DFT results

## MgHf2Zn2 (P4/mbm)
r2SCAN results
CIE L*: 81
a* (CIELAB colour): -1
b*: 5
metric chroma C*ab: 5

## PdRh2MgB (P4/mmm)
r2SCAN results
CIE L*: 81
a* (CIELAB colour): 1
b*: -1
metric chroma C*ab: 2

## La3Ni6Zn5 (Immm)
r2SCAN results
CIE L*: 81
a* (CIELAB colour): -1
b*: 4
metric chroma C*ab: 4

## Rh4HfSc2Y (R-3m)
r2SCAN results
CIE L*: 71
a* (CIELAB colour): 7
b*: 11
metric chroma C*ab: 13

## Ta6WAl (Pm-3)
r2SCAN results
CIE L*: 81
a* (CIELAB colour): 2
b*: 3
metric chroma C*ab: 4

## YMgZn (P-62m)
r2SCAN results
CIE L*: 85
a* (CIELAB colour): 2
b*: 4
metric chroma C*ab: 4

## Sc4FePd3 (P4/mmm)
r2SCAN results
CIE L*: 74
a* (CIELAB colour): 5
b*: 12
metric chroma C*ab: 13

## Sc5ZrAg4 (P4/mmm)
r2SCAN results
CIE L*: 73
a* (CIELAB colour): 2
b*: 3
metric chroma C*ab: 4

## AlIrTi2 (F-43m)
r2SCAN results
CIE L*: 81
a* (CIELAB colour): -3
b*: 6
metric chroma C*ab: 7

## BaIn (Cmmm)
r2SCAN results
CIE L*: 79
a* (CIELAB colour): 1
b*: 4
metric chroma C*ab: 4

## InAu2Ag3 (C2/c)
r2SCAN results
CIE L*: 85
a* (CIELAB colour): 2
b*: 5
metric chroma C*ab: 6

## Ba2Au4InGe3 (P-4m2)
r2SCAN results
CIE L*: 76
a* (CIELAB colour): 1
b*: 2
metric chroma C*ab: 2

## CaPd4Si12 (Im-3)
r2SCAN results
CIE L*: 79
a* (CIELAB colour): 0.00
b*: 1
metric chroma C*ab: 1

## Hf3Ru5B2 (P4/mbm)
r2SCAN results
CIE L*: 76
a* (CIELAB colour): 0.00
b*: -5
metric chroma C*ab: 5

## Zn11Tb3 (Immm)
r2SCAN results
CIE L*: 80
a* (CIELAB colour): 4
b*: -1
metric chroma C*ab: 4

## Ir2ZrGe (Cmcm)
r2SCAN results
CIE L*: 77
a* (CIELAB colour): -1
b*: 3
metric chroma C*ab: 4